cubic GeSi7 (space group P-43m), interstitial nickel / r²SCAN / single-atom nickel binding energy in the host -0.76 eV / effective volume of one added nickel atom 4.7 Å³ / change in the cell's net magnetic moment due to a single nickel interstitial 0.00 Bohr magnetons